Calculated properties

At the r²SCAN+U+rVV10 level, C4H6Mn2O6 (P2_1/c) shows a G-modulus of 18.7 GPa, an elastic modulus (E) of 48.8 GPa, a Poisson ratio of 0.30, a crystal density of 2.53 g/cm³, a modulus of hydrostatic compression of 39.8 GPa and a universal anisotropy index A^U of 1.5.
At the r²SCAN level, Co5Pt7 (Cm) shows a net spin moment of 1.05 μ_B/atom.
According to r²SCAN+U, Ni2CdTeO6 (R3) has a hull distance of 8 meV per atom, a crystal density of 6.66 g/cm³ and a formation energy with SOC of -1.294 eV per atom.
At the r²SCAN+rVV10 level, Tl2Te3 (C2/c) shows an average Tl Bader charge of 0.45 e and an average Te Bader charge of -0.30 e.
According to r²SCAN, recoil-free γ-ray resonance absorption by antimony-121 in PdTiSb (P-62m) has a mean isomer shift δ with respect to InSb of 2.51 mm/s.
According to r²SCAN, SnZnRhNi (F-43m) has a 3d orbital population per Ni atom (occupied states) of 9.0, a Ni 3d-band center vs. EF (occupied states) of -1.89 eV, a 4d orbital population per Rh atom (occupied states) of 8.7, a Rh 4d-band center vs. EF (occupied states) of -2.83 eV, a 3d orbital population per Zn atom (occupied states) of 10 and a Zn 3d-band center vs. EF (occupied states) of -7.71 eV.
At the r²SCAN+U level, SrBi2FeO6 (R3) shows a G-modulus of 29.2 GPa, an elastic modulus (E) of 80.8 GPa, a Poisson ratio of 0.38, a crystal density of 7.45 g/cm³, a modulus of hydrostatic compression of 109 GPa and a universal anisotropy index A^U of 1.2.
At the HSE06 level, C10H6O4 (P2_1/c) shows a computed Eg^dir of 2.54 eV and a computed band gap with SOC of 2.51 eV.
At the r²SCAN level, HfO2 (Pca2_1) (-1% [010] uniaxial strain) shows a min. optical phonon freq. at Γ (imag. as negative) of 126.2 cm^-1, a κl,avg (300 K) of 11.70 W/m·K and an average lattice thermal conductivity of the isotopically pure crystal at room temperature of 11.74 W/m·K. When unstrained HfO2 (monoclinic, P21/c) is measured, the thermal conductivity is 1.14 W/(m K).
At the PET-OMAD-S (machine-learned potential) level, AgZnCa3Ba (Imm2) shows a transverse acoustic velocity vT in polycrystalline form of 1.921 km/s and a θD from the mean sound velocity of 200.2 K.
At the HSE06 level, AgIn(SO4)2 (C2/m) shows a computed Eg^dir of 4.56 eV and a computed band gap with SOC of 4.26 eV.
At the HSE06+BSE level, C2I4 (P2_1/c) (2 GPa) shows a binding energy of the lowest zero-momentum exciton of 0.566 eV and a n at 589 nm including e–h interaction of 2.635.